First-principles data

r2SCAN gives monoclinic Ag2CdSiSeS3 [Cm, monoclinic] a highest polar longitudinal frequency of 525 cm-1.